Calculated properties

Zr3Lu4O12 (P-1, #2) by DFT (r2SCAN) → unit cell volume (38 atoms) 481.5 Å³
In3NPAs (P3m1, #156) by SCAN → unit cell volume 136.9 Å³, number of atoms in the cell 6
Hg3Ti2Hf (P4/mmm, #123) by hybrid DFT (HSE06) → unit cell volume 115.3 Å³, number of formula units Z 1
Ni4Co5 (I4/mmm, #139) by DFT (r2SCAN) → unit cell volume 190.8 Å³, number of formula units Z 2
Ni3K2S4 (Fddd, #70) by DFT (r2SCAN) → unit cell volume 1500 Å³, number of atoms in the cell 72
Re3N (P-6m2) by optB88-vdW → unit cell volume (Z = 1) 49.74 Å³
rock-salt HgS (Fm-3m) by PET-OMat-S (machine-learned potential) → unit cell volume (Z = 4) 173.7 Å³, volume per atom 21.72 Å³
Pb2GeSi (C222) by PET-MAD-S 1.6 (machine-learned potential) → unit cell volume 202.0 Å³, number of formula units Z 2
thorium oxydifluoride (P21/m, #11) by DFT (r2SCAN) → unit cell volume 252.0 Å³, number of formula units Z 4, volume per atom 15.75 Å³
spinel Rh2CuS4 by DFT (r2SCAN) → unit cell volume 942.6 Å³, number of formula units Z 8
AlNiO3 (R-3, #148) by r2SCAN+rVV10 → unit cell volume (hexagonal axes) 262.3 Å³, number of atoms in the cell 30, volume per atom 8.743 Å³
zinc-blende gallium(III) phosphide (F-43m, #216) by DFT (PBEsol) → unit cell volume (8 atoms) 165.0 Å³, volume per atom 20.62 Å³
Pd2La (P6/mmm, #191) by DFT (r2SCAN) → unit cell volume 67.71 Å³, number of atoms in the cell 3, volume per atom 22.57 Å³
B1 indium(III) nitride by DFT (r2SCAN) → unit cell volume 101.3 Å³, number of atoms in the cell 8
SnSb2Te4 (R-3m) by rVV10 → unit cell volume (hexagonal axes, 21 atoms) 715.5 Å³, volume per atom 34.07 Å³
CoCu2 (Fm-3m) by DFT (PBEsol) → unit cell volume (Z = 4) 159.3 Å³
As2Cl3F3 (Pmn21, #31) by r2SCAN+rVV10 → unit cell volume 351.8 Å³, number of formula units Z 2
KNaAsH (P3m1) by PET-OMat-S (machine-learned potential) → unit cell volume 102.3 Å³, number of formula units Z 1
VPbGe2O7 (Ama2, #40) by PBE+U → unit cell volume (44 atoms) 645.5 Å³
RuPu2Si3 (Fmmm, #69) by DFT (r2SCAN) → unit cell volume 927.4 Å³, number of formula units Z 8
AlGaNiAg (P4mm, #99) by MS0 → unit cell volume 55.36 Å³, number of formula units Z 1
PtFeB2 (Pmc21, #26) by DFT (PBEsol) → unit cell volume 72.72 Å³, number of atoms in the cell 8
PuYRb2O6 (Fm-3m, #225) by DFT (r2SCAN) → unit cell volume (Z = 4) 629.2 Å³
LiGeNbO5 (P21/c) by r2SCAN+rVV10 → unit cell volume 401.0 Å³, number of atoms in the cell 32, volume per atom 12.53 Å³